## hexagonal KMg(SO<sub>4</sub>)F [P6<sub>3</sub>, No. 173]
r2SCAN results
magnetic moment per atom: 0.00 μB per atom

## Al3BC3 [P63/m]
r2SCAN results
magnetic moment per atom: 0.00 μB per atom

## CsCrSbO6 [Pmma]
r2SCAN results
magnetic moment per atom: 0.00 μB per atom

## monoclinic Cs<sub>3</sub>CoO<sub>3</sub>F [P2<sub>1</sub>/m, No. 11]
r²SCAN+rVV10 results
magnetic moment per atom: 0.00 μB per atom

## hexagonal YIr<sub>5</sub> [P6/mmm, No. 191]
r2SCAN results
magnetic moment per atom: 0.00 μB per atom

## Li4AgCl5 [I-4]
r2SCAN results
magnetic moment per atom: 0.00 μB per atom

## monoclinic CdMnSe<sub>2</sub> [C2/m, No. 12]
LAK results
magnetic moment per atom: 0.00 μB per atom

## Na2TiMoO6 [R3]
r2SCAN results
magnetic moment per atom: 0.00 μB per atom

## triclinic KMo<sub>2</sub>S<sub>4</sub> [P-1, No. 2]
r2SCAN results
magnetic moment per atom: 0.00 μB per atom

## KAlH4 [F-43m]
HSE06 results
magnetic moment per atom: 0.00 μB per atom

## SnF2 [Fm-3m]
r²SCANh results
magnetic moment per atom: 0.00 μB per atom

## triclinic ordered GaI<sub>0.5</sub>Br<sub>0.5</sub> [P-1, No. 2]
r²SCAN+D4 results
magnetic moment per atom: 0.00 μB per atom

## TiH3 [Fm-3m]
r2SCAN results
magnetic moment per atom: 0.13 μB per atom

## tetragonal Sr<sub>2</sub>CaMgSn<sub>2</sub> [P-4m2, No. 115]
r2SCAN results
magnetic moment per atom: 0.00 μB per atom

## hexagonal KHg<sub>3</sub> [P6<sub>3</sub>/mmc, No. 194]
r2SCAN results
magnetic moment per atom: 0.00 μB per atom

## monoclinic MnB<sub>2</sub>O<sub>4</sub> [C2, No. 5]
r²SCAN+U results
magnetic moment per atom: 0.00 μB per atom

## trigonal Sr<sub>2</sub>TeCl<sub>2</sub> [P-3m1, No. 164]
r²SCAN+rVV10 results
magnetic moment per atom: 0.00 μB per atom

## orthorhombic K<sub>2</sub>Na<sub>3</sub>TlO<sub>4</sub> [Ibam, No. 72]
r2SCAN results
magnetic moment per atom: 0.00 μB per atom

## hexagonal EuSn<sub>2</sub>Cl<sub>6</sub> [P-62m, No. 189]
r²SCAN+rVV10 results
remark: the magnetic order is undecided
magnetic moment per atom: 0.77 μB per atom

## MnO2 [C2/m]
r2SCAN results
remark: the magnetic order is undecided
magnetic moment per atom: 0.20 μB per atom

## monoclinic cadmium tellurate (CdTeO<sub>4</sub>) [P2/c, No. 13]
HSE06 results
magnetic moment per atom: 0.00 μB per atom

## tetragonal CaSe·2H<sub>2</sub>O [P4mm, No. 99]
r²SCAN+rVV10 results
magnetic moment per atom: 0.00 μB per atom

## hexagonal Be<sub>3</sub>RhN<sub>3</sub> [P6<sub>3</sub>/mmc, No. 194]
r2SCAN results
magnetic moment per atom: 0.00 μB per atom

## tetragonal NaTlMn<sub>2</sub>O<sub>8</sub> [I-4, No. 82]
r2SCAN results
magnetic moment per atom: 0.00 μB per atom

## hexagonal Ca<sub>5</sub>Pb<sub>3</sub> [P6<sub>3</sub>/mcm, No. 193]
r2SCAN results
magnetic moment per atom: 0.00 μB per atom

## rhombohedral Y<sub>3</sub>SbTe<sub>3</sub> [R3m, No. 160]
r²SCAN+rVV10 results
magnetic moment per atom: 0.00 μB per atom

## monoclinic Na<sub>4</sub>P<sub>2</sub>S<sub>7</sub> [Cm, No. 8]
r²SCAN+rVV10 results
magnetic moment per atom: 0.00 μB per atom

## orthorhombic Ra<sub>2</sub>LaReO<sub>6</sub> [Ima2, No. 46]
HSE06 results
remark: the magnetic order is undecided
magnetic moment per atom: 0.00 μB per atom

## HfBe2H [P-6m2]
rev-vdW-DF2 results
magnetic moment per atom: 0.00 μB per atom

## rhombohedral lutetium oxyfluoride (LuOF) [R-3m, No. 166]
r²SCAN+D4 results
magnetic moment per atom: 0.00 μB per atom

## monoclinic RbHfTaO<sub>5</sub> [C2/m, No. 12]
r2SCAN results
magnetic moment per atom: 0.00 μB per atom

## HfSiTe [P4/nmm]
r²SCAN+rVV10 results
magnetic moment per atom: 0.00 μB per atom